NiAlF<sub>6</sub> (P2<sub>1</sub>/c, #14) was studied in DFT-HSE06, where its narrowing of the HSE06 gap on aligning the spins equals 0.01 eV and its HSE06 gap with parallel spins equals 2.96 eV.